Computed values

Calculations on Tl<sub>2</sub>Mg(CO<sub>3</sub>)<sub>2</sub> (space group R-3, #148) with r2SCAN+rVV10 yield a unit-cell volume (hexagonal axes) of 471.2 Å³ and a number of formula units Z of 3.
With r2SCAN meta-GGA, we obtain for ZnF2 (space group Pbcn) a cell volume V (Z = 4) of 136.7 Å³.
With r2SCAN meta-GGA, we obtain for Mg2Pd3Zn (space group P4/mmm) a unit cell volume of 90.50 Å³ and a number of atoms in the cell of 6.
Calculations on Pt2AgSe3 (space group P-3m1) with r2SCAN meta-GGA yield a cell volume V of 250.4 Å³ and a number of formula units Z of 2.
Calculations on C<sub>3</sub>H<sub>9</sub>AlO<sub>9</sub> (space group R-3, #148) with r2SCAN+rVV10 yield a unit cell volume (hexagonal axes) of 1304 Å³ and a number of formula units Z of 6.
Calculations on ZrLiAg (space group P4/nmm) with DFT (PBEsol) yield a volume of the conventional unit cell (6 atoms) of 108.7 Å³.
With optB88-vdW, we obtain for CsCl-type IrGa (space group Pm-3m, #221) a conventional cell volume (Z = 1) of 28.62 Å³.
Calculations on SrY<sub>2</sub>Al<sub>2</sub>Ge<sub>2</sub>Te<sub>3</sub> (space group Cm, #8) with r2SCAN+rVV10 yield a conventional cell volume of 1710 Å³ and a number of formula units Z of 6.
Calculations on TaRh (space group P2<sub>1</sub>/m, #11) with DFT (PBEsol) yield a unit cell volume (4 atoms) of 62.10 Å³.
With MACE-MPA-0 (machine-learned potential), we obtain for SrCu<sub>3</sub>Ga (space group I4mm, #107) a unit cell volume (10 atoms) of 188.9 Å³.
With MS0, we obtain for UNiSb<sub>2</sub> (space group P4/nmm, #129) (remark: not the ground state) a unit cell volume of 166.5 Å³, a number of formula units Z of 2 and a volume per atom of 20.82 Å³.
Calculations on Ti<sub>2</sub>B<sub>2</sub>S (space group P6<sub>3</sub>/mmc, #194) with r2SCAN+rVV10 yield a unit cell volume of 108.1 Å³ and a number of atoms in the cell of 10.
Calculations on NiSn (space group Pm-3m, #221) with HSE06 hybrid DFT yield a conventional cell volume of 31.57 Å³ and a number of formula units Z of 1.
With DFT (PBEsol), we obtain for Zr<sub>5</sub>Pt<sub>3</sub> (space group P-4m2, #115) a conventional cell volume (Z = 1) of 148.6 Å³.
With DFT (PBEsol), we obtain for Sn4S4SeTe3 (space group R3m) a cell volume V (hexagonal axes) of 974.7 Å³, a number of atoms in the cell of 36 and a volume per atom of 27.08 Å³.
With SevenNet-l3i5 (machine-learned potential), we obtain for CaGeSeO<sub>6</sub> (space group P312, #149) a unit cell volume of 109.5 Å³, a number of atoms in the cell of 9 and a volume per atom of 12.17 Å³.
With r2SCAN meta-GGA, we obtain for ordered MgAs<sub>0.5</sub>P<sub>3.5</sub> (space group P1, #1) a unit-cell volume of 200.9 Å³, a number of atoms in the cell of 10 and a volume per atom of 20.09 Å³.
Calculations on SnSiGe2C (space group Cm) with DFT (PBEsol) yield a volume of the unit cell of 383.9 Å³ and a number of formula units Z of 4.
With DFT (PBEsol), we obtain for HfAlS (space group P4/nmm, #129) a volume of the unit cell (Z = 2) of 104.5 Å³ and a volume per atom of 17.41 Å³.
Calculations on CsZn4TlSb4 (space group I4) with r2SCAN meta-GGA yield a unit cell volume of 548.6 Å³ and a number of atoms in the cell of 20.
Calculations on Cs<sub>2</sub>BiSbN<sub>2</sub> (space group Cm, #8) with PET-OMAD-S (machine-learned potential) yield a unit cell volume of 440.3 Å³, a number of formula units Z of 2 and a volume per atom of 36.69 Å³.
With r2SCAN+rVV10, we obtain for HfZn (space group Pm-3m, #221) a unit-cell volume of 34.86 Å³ and a number of formula units Z of 1.
With MACE-MPA-0 (machine-learned potential), we obtain for AgCo4MnTe8 (space group F-43m) a unit-cell volume of 1311 Å³, a number of formula units Z of 4 and a volume per atom of 23.41 Å³.
Calculations on trirutile Ta<sub>2</sub>VO<sub>6</sub> with DFT (PBE) yield a unit cell volume (18 atoms) of 210.4 Å³.